Computed values

H5As3O10 (P-1)
functional: HSE06@PBE
theoretical smallest direct gap: 5.106 eV

cubic Ca1 Li1 (Pm3̄m)
functional: PBE
density: 1.24 g/cm³
energy above competing phases: 25 meV/atom
cohesive energy: 1.75 eV/atom
states at Fermi level: 0.92 per eV per atom

hexagonal C2 Ge1 Si1 (P6̄m2), -1% uniaxial strain along [1-100]
functional: r2SCAN+D3(BJ)
hole mass (harmonic mean over directions): 0.541 m_e
energy relative to the unstrained cell: 2.320 meV/atom
uniaxial stress, positive in tension: -4.533 GPa

D022 TiAl₃, -0.8% uniaxial strain along [001]
functional: PET-MAD-S 1.6 (machine-learned potential)
lowest optical phonon at the zone centre (negative if imaginary): 210.8 cm⁻¹